Calculated properties

When electrons in the conduction band of HfTiO4 in P1, No. 1 is calculated with HSE06 with spin–orbit coupling (remark: The electrons are so heavy that they may hop rather than move in bands, which the calculation assumes), the Seebeck coefficient at 600 K (doping 1e+18 per cm³) is -765 μV/K, the Seebeck coefficient at 600 K (doping 1e+19 per cm³) is -566 μV/K, the Seebeck coefficient at 600 K (doping 1e+20 per cm³) is -368 μV/K and the Seebeck coefficient at 600 K (doping 1e+21 per cm³) is -168 μV/K.
We ran HSE06 with spin–orbit coupling on mobile holes (h⁺) in CaP2N4 in Cc, No. 9 and found that its Seebeck coefficient at 600 K (doping 1e+18 per cm³) is 706 μV/K, its Seebeck coefficient at 600 K (doping 1e+19 per cm³) is 508 μV/K, its Seebeck coefficient at 600 K (doping 1e+20 per cm³) is 312 μV/K and its Seebeck coefficient at 600 K (doping 1e+21 per cm³) is 128 μV/K.